First-principles data

According to r2SCAN+U, Y18MgMo5O36 in P3 (remark: the magnetic order is undecided) has a magnetic moment per formula unit of 2.00 μB.
At the r2SCAN meta-GGA level, Be2CoFe in I4/mmm, no. 139 shows a magnetic moment of 0.00 μB/formula unit.
At the GGA-PBEsol level, AlMn3 in Fm-3m, no. 225 (remark: not the ground state) shows a total magnetic moment per formula unit of 1.89 μB.
According to r2SCAN+rVV10, As3HSi5 in P-3m1, no. 164 has a net magnetic moment of 0.00 μB/formula unit.
According to r2SCAN meta-GGA, Hf2S4Se2Ti in R-3m, no. 166 has a total magnetic moment of 0.00 μB per formula unit.
According to r2SCAN+rVV10, Al2Co3Pt3 in Pmmm, no. 47 (remark: another spin order may be lower) has a magnetic moment per formula unit of 5.19 μB.
At the r2SCAN meta-GGA level, Al3CoNi2Ru2 in R3m, no. 160 (remark: another spin order may be lower) shows a total moment μ_tot of 2.88 μB per formula unit.
According to r2SCAN meta-GGA, As2O9Sb2Tl2 in P2_1/c, no. 14 has a total moment μ_tot of 0.00 μB per formula unit.
According to HSE06 hybrid DFT, CuZnO2 in P-6m2 (remark: doubtful) has a net magnetic moment of 0.29 μB/formula unit.
At the GGA-PBEsol level, HgMg3Mn2Se6 in P3m1, no. 156 (remark: not the ground state) shows a net moment per formula unit of 10.00 μB.
According to PBE+D3, Cl13H3N2Si2 in P1, no. 1 has a total spin moment per formula unit of 0.00 μB.
At the r2SCAN+U level, CoO7P2Sr in P2_1/c, no. 14 (remark: the magnetic order is undecided) shows a magnetic moment per formula unit of 0.00 μB.
At the r2SCAN meta-GGA level, Ir4Zn2GaAl in P4/mmm shows a magnetic moment of 0.00 μB/formula unit.
According to MS1, Nb2Mn3Al in P63/mmc (remark: other calculations of this phase find no net moment) has a magnetic moment of 2.71 μB per formula unit.
At the r2SCAN meta-GGA level, AsCaCo2Ge in I4mm, no. 107 shows a magnetic moment per formula unit of 0.00 μB.
At the r2SCAN meta-GGA level, Ga2Ni9Ta in P4/mmm, no. 123 (remark: the magnetic order is undecided) shows a magnetic moment of 0.82 μB/formula unit.
According to r2SCAN meta-GGA, AgMnO2 in C2/m, no. 12 (remark: not the ground state) has a net moment per formula unit of 4.0 μB.
At the r2SCAN+rVV10 level, Cs2SSeTe in Pnma, no. 62 shows a magnetic moment of 0.00 μB/formula unit.
At the r2SCAN meta-GGA level, B6Mo5 in Cmmm, no. 65 shows a total spin moment per formula unit of 0.00 μB.
At the r2SCAN+U level, dititanium trioxide in Fddd, no. 70 shows a magnetic moment of 0.00 μB per formula unit.
At the r2SCAN meta-GGA level, Ga3Sc5 in P6_3/mcm, no. 193 shows a total spin moment of 0.00 μB per formula unit.
According to r2SCAN meta-GGA, La3Co2Ga3 in C2/m has a net magnetic moment of 0.00 μB/formula unit.
At the MS-PBEl level, CeAl2Ge2 in P-3m1 (remark: other calculations of this phase find no net moment) shows a total magnetic moment of 1.14 μB/formula unit.
At the GAM level, V2Fe3Ni3 in Pmmm (remark: doubtful) shows a total spin moment of 3.6 μB per formula unit.